DFT results

1. Fe15Co (Pm-3m): r2SCAN ε′(633 nm) -0.55, dielectric loss factor ε″ at 633 nm wavelength 18
2. SrIrSn2Ge (I4mm): r2SCAN elastic stiffness constant C11 122 GPa, elastic stiffness constant C12 44.2 GPa, elastic stiffness constant C13 59.1 GPa, elastic stiffness constant C33 127 GPa, elastic stiffness constant C44 31.1 GPa, elastic stiffness constant C66 33.6 GPa
3. SrAu2 (Imma), (101) surface, ending in Sr over 2 Au: r2SCAN work function 2.20 eV
4. UAs2O6 (P-3m1, #164): r2SCAN (remark: doubtful) electron effective mass m* 3.06 m0
5. AcMnIO6 (P312): r2SCAN magnitude of the Mn spin magnetic moment with spin-orbit coupling 4.17 μB
6. CrNi6Al (P4/mmm), on the lattice of CrNi6Sn: PBEsol+SOC (remark: doubtful: a control may not isolate what it is meant to, or may not be quite as described) maximum spin magnetic moment on a single atom 1.632 μB
7. Mg4AuGe (P4/mmm): r2SCAN minimum magnesium–gold bond distance d_min 2.76 Å, minimum magnesium–germanium bond distance d_min 2.77 Å
8. C17H8Br2O3 (C2/c, #15): r²SCAN+rVV10 ΔE_hull 304 meV/atom, cohesive energy 5.46 eV per atom, D_calc 2.05 g/cm^3
9. cubic aluminum phosphide (110) covered by hexagonal Ti2InN(0001): r²SCAN+rVV10 shortest interatomic distance across the interface 2.48 Å, interfacial dipole shift 0.572 eV
10. Ba2BiInS5 (Cmc21, #36): r²SCAN+rVV10 ΔE_hull 0.0 meV/atom, cohesive energy 4.30 eV per atom, D_calc 5.15 g/cm^3, formation energy with SOC -1.479 eV per atom [lab value: density 5.118 g/cm³ (single crystal, 293 K, X-ray density, single-crystal X-ray diffraction)]
11. K2PdBr2Cl2 (Cmmm, #65): HSE06 computed minimum direct energy gap 2.52 eV, computed band-gap energy (incl. SOC) 2.47 eV
12. Cs2Cr2USe6 (C2/m): r²SCAN+rVV10 computed minimum direct energy gap 0.54 eV, computed band-gap energy (incl. SOC) 0.27 eV
13. LiNb3Cl8 (Cmce, #64): r2SCAN band-gap shift per unit pressure -21.0 meV/GPa, computed ∂Eg/∂(ln V) 0.51 eV, computed derivative of the smallest direct gap with respect to ln V 0.51 eV, bulk modulus (K) 24.4 GPa
14. Ca2Pd3As5 (Ibam, #72): r2SCAN width of the photon-energy range with hyperbolic dispersion 0.00 eV, mean imaginary dielectric constant ε₂ due to interband transitions at wavelengths of 800 to 2500 nm 34
15. SrYCuSe3 (Cmcm): PBEsol average volume per atom 23.5 Å³/atom
16. Fd-3m Si(111) on R-3m CaGa2As2(10-14), fit 2: r²SCAN+rVV10 shortest interatomic distance across the interface 2.38 Å
17. Ag3ScF6 (P6322, #182): r2SCAN energy separation ΔE to the next valence band 0.00 eV
18. zircon-type YVO4, temperature: 900, bands: hse06, carriers: electrons, doping: 19: AMSET without the carriers' screening of phonons (r²SCAN's bands fitted to HSE06's, with spin-orbit coupling) Seebeck coefficient calculated with AMSET at 900 K and an electron concentration of 10¹⁹ cm⁻³ -437 μV K⁻¹, peak n-type thermoelectric power factor S²σ at 900 K from AMSET 2.4 μW/(cm K²), n-type PF_max at 900 K (AMSET, best axis) 2.8 μW/(cm K²), n-type power factor anisotropy at 900 K (AMSET, best-axis peak over worst-axis value at the same doping) 1.3, zT_max (n-type, 900 K, assumed κ_lat) 0.18
19. SiC (F-43m, #216), vacancy-assisted diffusion of substitutional tin on silicon sites, 3C, 1- charge state, unpaired electrons: 1: HSE06 (remark: The final single points moved r2SCAN's barrier by -0.13 eV, so it depends on the k-points, or on which electronic state a run finds; At the lowest form or the saddle a carrier is only weakly bound, and spreads over much of the supercell) migration barrier in all three dimensions 4.60 eV, max. ETS over solute jumps 3.76 eV
20. V3Al (P4/mmm, #123): r2SCAN total magnetic moment per atom 0.00 μB/atom
21. C16H16CdN6O8 (P-1, #2), electrons in the conduction band: r²SCAN with spin–orbit coupling (remark: The electrons are so heavy that they may hop rather than move in bands, which the calculation assumes) S (600 K, doping 1e+18 cm⁻³) -750 μV K⁻¹, S (600 K, doping 1e+19 cm⁻³) -551 μV K⁻¹, S (600 K, doping 1e+20 cm⁻³) -352 μV K⁻¹, S (600 K, doping 1e+21 cm⁻³) -140 μV K⁻¹
22. tetragonal bismuth oxytelluride (112) covered by tetragonal zirconia(001): r²SCAN+rVV10 separation work 0.44 J m-2, shortest interatomic distance across the interface 2.36 Å, interfacial dipole shift 0.39 eV
23. wurtz-stannite Cu2HgSiSe4(010) covered by rutile ruthenium dioxide (110): r²SCAN+rVV10 shortest interatomic distance across the interface 1.89 Å, interfacial dipole shift 0.72 eV
24. (100)-oriented InAl4P2As3 surface (Imm2, #44), t_film = 8.0 Å: optB86b-vdW (remark: doubtful: it includes the strain energy of another functional's geometry) surface energy γ 0.89 J m-2